In4P3Bi (I-42m) by revTPSS (remark: doubtful: it includes the strain energy of another functional's geometry) => formation energy -0.04 eV per atom
tantalum diarsenide (C2/m) by GGA-PBE => formation energy -0.47 eV per atom